Simulation summary

At the r²SCAN level, VAl [P21/m] shows a transverse speed of sound in a polycrystal of 4.265 km/s and an elastic Debye temperature of 585.3 K.